PtTiSSe3 (Pm) / HSE06+D3(BJ) / calculated bandgap energy 0.21 eV
NbW3S4Se4 (Imm2) / HSEsol / calculated bandgap energy 0.00 eV
AlGa2B2As5 (R3m) / r²SCAN0+SOC / calculated bandgap energy 1.63 eV
MgCo (P4/mmm) / SCAN / calculated bandgap energy 0.00 eV